Calculated properties

With the study of adsorption in HSE06 (starting from r²SCAN's structures), we obtain for the SrCa₅O₆ (1 3 1) surface (#12) an adsorption energy of F by HSE06 of 1.00 eV.